DFT results

| Crystal | Space group | Theory | Result |
|---|---|---|---|
| Ca2Pd3ZnAs4 | P-4m2 | DFT-r2SCAN | principal EFG component Vzz at the Ca site 1.05 ×10²¹ V/m²; asymmetry parameter η of the Ca EFG tensor 0.25; absolute value of eQV_zz/h at the calcium nucleus 1.03 MHz; highest zero-field quadrupole resonance frequency of the Ca nuclei 0.220 MHz; principal EFG component Vzz at the Zn site -0.42 ×10²¹ V/m²; asymmetry parameter η of the Zn EFG tensor 0.00 |
| Li2NpN2 | P-3m1 | DFT-r2SCAN | principal EFG component Vzz at the Li site -0.101 ×10²¹ V/m²; asymmetry parameter η of the Li EFG tensor 0.00; absolute value of eQV_zz/h at the lithium nucleus 0.097 MHz; highest zero-field quadrupole resonance frequency of the Li nuclei 0.049 MHz; principal EFG component Vzz at the N site 0.24 ×10²¹ V/m²; asymmetry parameter η of the N EFG tensor 0.00 |
| Zn3AuMg | No. 11 | DFT-r2SCAN | principal EFG component Vzz at the Mg site 1.59 ×10²¹ V/m²; asymmetry parameter η of the Mg EFG tensor 0.77; absolute value of eQV_zz/h at the magnesium nucleus 7.64 MHz; highest zero-field quadrupole resonance frequency of the Mg nuclei 2.10 MHz |
| NiSiSb | No. 14 | DFT-r2SCAN | principal EFG component Vzz at the Sb site 9.94 ×10²¹ V/m²; asymmetry parameter η of the Sb EFG tensor 0.38; absolute value of eQV_zz/h at the antimony nucleus 131 MHz; highest zero-field quadrupole resonance frequency of the Sb nuclei 38.1 MHz |